crystal; space group; case; measured; method; remark; bulk modulus [GPa]
La4Ni3Ir; Pm; -; -; PET-OMat-S (machine-learned potential); -; 44
Ga5AlAs4N2; P3m1, #156; -; -; PET-OMAD-S (machine-learned potential); -; 83
Sc2TiInO; P4/mmm; -; -; SevenNet-0 (machine-learned potential); doubtful: it relaxed to a cell whose proportions differ from the given one's by over 8%; 97
KRbEu2O4; P2/m; 1 + 1 superlattice; -; MACE-MPA-0 (machine-learned potential); -; 66
B2 MgAg; -; -; bulk modulus 66.2 GPa (beta', single crystal, 250 K, from single-crystal elastic constants); PBE0; -; 64
Ba3IrTe5; P63/mcm, #193; -; -; r²SCAN; -; 31
BaReO4; Cmcm, #63; -; -; r²SCAN; -; 131
Ba2C3; C2/m; -; -; r²SCAN; -; 49
type-I clathrate Ba4Si23; -; -; bulk modulus 93 GPa (clathrate, 298 K, XRD); r²SCAN; -; 82
LiYbCu2P2; P-3m1, #164; -; -; PET-OMat-S (machine-learned potential); -; 76
Ti2TaAl3; Cmmm, #65; -; -; GGA-PBEsol; -; 135
La5Ru3Zn2; I213, #199; -; -; r²SCAN; -; 73